Computed values

crystal & space group & method & result \\
\hline
cubic perovskite CsCdBr$_3$ & - & PBEsol & volume of the conventional unit cell (Z = 1) 164.9 Å³ \\
MnCd$_3$ & P4/mmm & PBEsol & cell volume 73.75 Å³; number of formula units Z 1 \\
Co$_4$Ni$_4$As$_3$P & I4mm & MACE-MPA-0 (machine-learned potential) & volume of the conventional unit cell 292.6 Å³; number of formula units Z 2 \\
spinel Sn$_3$N$_4$ & Fd$\bar{3}$m & r2SCAN & unit cell volume 738.8 Å³; number of atoms in the cell 56 \\
KGaSSe & R3m & HSE06+D3(BJ) & unit cell volume (hexagonal axes) 518.7 Å³; number of atoms in the cell 24 \\
YGa$_2$Al$_3$N$_6$ & P3m1 & MACE-MPA-0 (machine-learned potential) & cell volume (Z = 1) 146.1 Å³ \\
MgAs$_2$ & Cmce & TM & cell volume 760.6 Å³; number of atoms in the cell 36; volume per atom 21.13 Å³ \\
Rb2NaBr3 & C2/c & r²SCAN+rVV10 & volume of the unit cell 847.9 Å³; number of atoms in the cell 24; volume per atom 35.33 Å³ \\
bismite (Bi$_2$O$_3$) & - & r2SCAN & unit cell volume (20 atoms) 332.5 Å³ \\
Sr$_2$NF & R$\bar{3}$m & SevenNet-l3i5+D3(BJ) (machine-learned potential) & volume of the unit cell (hexagonal axes) 224.6 Å³; number of formula units Z 3; volume per atom 18.72 Å³ \\
ScCo4Sn2Ge4 & I-42m & r²SCAN+rVV10 & cell volume 346.1 Å³; number of formula units Z 2; volume per atom 15.73 Å³ \\
Y$_4$AsN$_2$Se & P2/m & r²SCAN+SOC & unit cell volume (Z = 1) 152.0 Å³; volume per atom 19.01 Å³ \\
InCu7O4 & C2/m & r2SCAN & conventional cell volume (Z = 2) 339.4 Å³ \\
Cu5NiSn2 & I4/mmm & HSE06 & unit cell volume (Z = 2) 224.4 Å³ \\
Ti$_4$CdAg & Pmmn & PBEsol & unit cell volume (Z = 2) 205.0 Å³ \\
K$_2$PdCl$_4$ & P4/mmm & r²SCAN+rVV10 & volume of the unit cell 196.4 Å³; number of atoms in the cell 7; volume per atom 28.06 Å³ \\
PbTi$_3$O$_7$ & P2$_1$/m & r2SCAN & volume of the conventional unit cell (22 atoms) 267.7 Å³ \\
Li2BaGeSe4 & I-42m & r2SCAN & cell volume V (Z = 2) 413.9 Å³; volume per atom 25.87 Å³ \\
Sr10Ca2Ga4Al10O32Te & I-4 & r2SCAN & cell volume (118 atoms) 1897 Å³; volume per atom 16.08 Å³ \\
InGa$_4$As$_3$Sb$_2$ & Imm2 & MACE-MPA-0 (machine-learned potential) & volume of the conventional unit cell 545.6 Å³; number of formula units Z 2; volume per atom 27.28 Å³ \\
chalcopyrite CuInTe$_2$ & - & PBEsol & volume of the unit cell 473.7 Å³; number of atoms in the cell 16; volume per atom 29.61 Å³ \\
Cs$_4$BaSr$_3$Sb$_3$AsO$_{12}$ & R3 & r2SCAN & unit cell volume (hexagonal axes, 72 atoms) 1747 Å³ \\
CoAgBi6 & R-3 & PBEsol & conventional cell volume (hexagonal axes, 24 atoms) 643.0 Å³; volume per atom 26.79 Å³ \\
TaNb3Co2Si4 & Cm & r2SCAN & volume of the conventional unit cell (20 atoms) 279.4 Å³; volume per atom 13.97 Å³ \\
AgAuS & P21/m & r2SCAN & cell volume V (Z = 2) 137.0 Å³ \\
CdAsTe3 & C2/m & PBE+D3(BJ) & volume of the unit cell (20 atoms) 614.3 Å³ \\
Th$_4$Rh$_6$Pd$_7$ & Im$\bar{3}$m & r2SCAN & volume of the unit cell 614.7 Å³; number of atoms in the cell 34 \\
Zr$_3$NbRu & R3m & PET-OMAD-S (machine-learned potential) & conventional cell volume (hexagonal axes) 283.5 Å³; number of atoms in the cell 15; volume per atom 18.90 Å³ \\
TaTi$_3$P$_4$ & C2 & PET-OMat-S (machine-learned potential) & volume of the unit cell (16 atoms) 249.9 Å³ \\
W$_3$Rh$_5$ & Amm2 & r²SCAN+SOC & cell volume 229.6 Å³; number of formula units Z 2; volume per atom 14.35 Å³ \\
SnSi$_3$S$_4$Te$_4$ & P1 & LDA & cell volume 335.6 Å³; number of atoms in the cell 12 \\
PbZrO2Se & P4/mmm & PBE & unit cell volume 96.44 Å³; number of formula units Z 1 \\